{"compound": "Mg2Ta2VO8", "space_group": "C2/c", "method": "hybrid DFT (HSE06)", "theoretical least direct gap [eV]": 2.60, "theoretical band gap with spin-orbit coupling [eV]": 2.53}
{"compound": "paralaurionite (lead hydroxychloride)", "method": "r2SCAN+rVV10", "energy above hull [meV/atom]": 0.0, "cohesive energy [eV/atom]": 3.73, "density [g/cm³]": 6.25, "formation energy with spin-orbit coupling [eV/atom]": -1.253, "measured": "density 6.28 g/cm³ (paralaurionite, single crystal, calculated from lattice constants, X-ray cell); Pb(OH)Cl (laurionite, Pnma): formation enthalpy -110.1 kcal/mol, or -1.194 eV/atom"}
{"compound": "monoclinic HfO2", "space_group": "P21/c", "system": "Mg on Hf's site next to a vacancy of O", "method": "hybrid DFT (HSE06)", "remark": "the host may rearrange around Mg_Hf–v_O(+2); the host may rearrange around Mg_Hf(+2)", "binding energy (positive if they attract) (Fermi level at the host's own trapped hole's level) [eV]": 0.52}
{"compound": "B2GaLi3O6", "space_group": "#2", "method": "DFT (r2SCAN)", "magnetic moment [μB per atom]": 0.00}
{"compound": "Fe4NbTi", "space_group": "#164", "method": "DFT (r2SCAN)", "formation energy [eV per atom]": -0.11}
{"compound": "Fe8SnSe18", "space_group": "P21", "method": "hybrid DFT (HSE06)", "theoretical band gap [eV]": 0.85}
{"compound": "Ni2Ge(001) [Pnma]/GaPO4(10-10) [P3121] junction", "method": "r2SCAN+rVV10", "shortest distance across [Å]": 1.90, "interface dipole [eV]": 0.241}
{"compound": "ErAu on GaP(110)", "method": "r2SCAN with HSE06 band edges", "remark": "this method failed its lab check; 4f levels left out", "electron barrier [eV]": 1.02, "hole barrier [eV]": 1.21}